Task: estimate the DFT (PBE) result for TaW3 (Fm-3m).
Answer: volume of the conventional unit cell 266.0 Å³ and number of atoms in the cell 16

Q: What does DFT (r2SCAN) give for Cd2HgZnS4 (P-4m2)?
A: The volume of the conventional unit cell is 191.7 Å³, the number of formula units Z is 1 and the volume per atom is 23.97 Å³.

Task: estimate the DFT (PBE) result for C14 TaFe2.
Answer: volume of the conventional unit cell (Z = 4) 155.8 Å³ and volume per atom 12.98 Å³

Task: estimate the DFT (LDA) result for WS3 (P-421m).
Answer: volume of the conventional unit cell (Z = 4) 393.4 Å³

Q: What does PET-OMAD-S+D3(BJ) (machine-learned potential) give for In4GaAs3Sb2 (Cm)?
A: The volume of the conventional unit cell (20 atoms) is 567.5 Å³.

Task: estimate the MACE-MPA-0 (machine-learned potential) result for BaAg2HfO4 (C2/m).
Answer: volume of the conventional unit cell (Z = 2) 296.8 Å³

Q: What does GAM give for RhLi7 (Fm-3m)?
A: The volume of the conventional unit cell is 532.4 Å³ and the number of formula units Z is 4.

Task: estimate the DFT (PBEsol) result for GaCu2 (I4/mmm).
Answer: volume of the conventional unit cell (6 atoms) 74.75 Å³

Task: estimate the DFT (LDA) result for HfIn6 (Fm-3m).
Answer: volume of the conventional unit cell 662.5 Å³, number of formula units Z 4 and volume per atom 23.66 Å³

Q: What does SevenNet-0 (machine-learned potential) give for HfNb2Zr2N5 (Cm)?
A: The volume of the conventional unit cell (Z = 2) is 235.3 Å³.

Task: estimate the DFT (r2SCAN) result for BaB2O4 (C2/c).
Answer: volume of the conventional unit cell 394.2 Å³, number of atoms in the cell 28 and volume per atom 14.08 Å³

Task: estimate the DFT (PBEsol) result for Sr2YScPt4Zn2 (C222).
Answer: volume of the conventional unit cell 428.9 Å³ and number of atoms in the cell 20

Task: estimate the DFT (r2SCAN) result for Lu2Mg5S8 (Immm).
Answer: volume of the conventional unit cell 588.0 Å³, number of formula units Z 2 and volume per atom 19.60 Å³

Q: What does DFT (r2SCAN) give for Mg2ThN2 (P-3m1)?
A: The volume of the conventional unit cell is 69.65 Å³ and the number of formula units Z is 1.

Task: estimate the DFT (PBEsol) result for TiNb3B4 (Cm).
Answer: volume of the conventional unit cell (Z = 2) 176.2 Å³

Q: What does DFT (r2SCAN) give for delafossite AgScO2 (R-3m)?
A: The volume of the conventional unit cell (hexagonal axes, Z = 3) is 165.2 Å³ and the volume per atom is 13.77 Å³.

Q: What does DFT (r2SCAN) give for TaZn2 (Fd-3m)?
A: The volume of the conventional unit cell (24 atoms) is 348.8 Å³ and the volume per atom is 14.53 Å³.

Q: What does PET-MAD-S 1.6 (machine-learned potential) give for Sc3IrGa5 (P-62m)?
A: The volume of the conventional unit cell (9 atoms) is 155.5 Å³.

Q: What does DFT (r2SCAN) give for K2Na4AlO3 (P-1)?
A: The volume of the conventional unit cell is 613.4 Å³ and the number of formula units Z is 2.

Q: What does PET-MAD-S 1.6 (machine-learned potential) give for Y4BSeS2 (P2/m)?
A: The volume of the conventional unit cell is 175.1 Å³ and the number of atoms in the cell is 8.

Task: estimate the DFT (r2SCAN) result for Ru4GaAl4Ge (P4mm).
Answer: volume of the conventional unit cell (10 atoms) 136.4 Å³ and volume per atom 13.64 Å³

Q: What does DFT (r2SCAN) give for Na2SnI4 (Fmmm)?
A: The volume of the conventional unit cell is 2153 Å³, the number of atoms in the cell is 56 and the volume per atom is 38.45 Å³.

Task: estimate the optB88-vdW result for BaSrAsI (R3m).
Answer: volume of the conventional unit cell (hexagonal axes, 12 atoms) 471.0 Å³ and volume per atom 39.25 Å³

Q: What does hybrid DFT (HSE06) give for Y3Pd2Mg (P4/mmm)?
A: The volume of the conventional unit cell is 142.2 Å³ and the number of formula units Z is 1.

Q: What does DFT (PBE) give for Ba2MgBr6 (Fm-3m)?
A: The volume of the conventional unit cell is 1125 Å³, the number of formula units Z is 4 and the volume per atom is 31.26 Å³.

Q: What does DFT (PBE) give for DyPdPtIn (P4/nmm)?
A: The volume of the conventional unit cell (8 atoms) is 157.5 Å³ and the volume per atom is 19.69 Å³.

Q: What does DFT (PBEsol) give for YPt2InP (P4/nmm)?
A: The volume of the conventional unit cell is 191.3 Å³, the number of atoms in the cell is 10 and the volume per atom is 19.13 Å³.

Task: estimate the r²SCAN+rVV10 result for Cs4RhO4 (I4/m).
Answer: volume of the conventional unit cell (Z = 2) 427.7 Å³ and volume per atom 23.76 Å³

Task: estimate the PBE+D3 result for Ag6AsPO8 (P23).
Answer: volume of the conventional unit cell (Z = 1) 229.4 Å³

Q: What does DFT (PBEsol) give for Sr2TiFeO6 (Fm-3m) (remark: doubtful)?
A: The volume of the conventional unit cell (40 atoms) is 441.5 Å³.

Task: estimate the BLYP result for ScCu4In (F-43m).
Answer: volume of the conventional unit cell (Z = 4) 378.0 Å³ and volume per atom 15.75 Å³

Task: estimate the hybrid DFT (HSE06) result for Sr2AgAlAs2Se (P2/m).
Answer: volume of the conventional unit cell 356.4 Å³, number of atoms in the cell 14 and volume per atom 25.46 Å³